DFT results

Calculations on CoPd8Se8 (P-4) with DFT-r2SCAN yield a unit cell volume (Z = 1) of 334.2 Å³.
Calculations on LiYSeTe (#156) with MACE-MPA-0 (machine-learned potential) yield a volume of the unit cell (Z = 1) of 105.7 Å³.
With r2SCANh, we obtain for Ag8HgZn15B8O32 (I-4) a volume of the conventional unit cell of 1338 Å³, a number of formula units Z of 2 and a volume per atom of 10.45 Å³.
With rev-vdW-DF2, we obtain for Ti2Co (#139) a volume of the unit cell of 83.59 Å³, a number of formula units Z of 2 and a volume per atom of 13.93 Å³.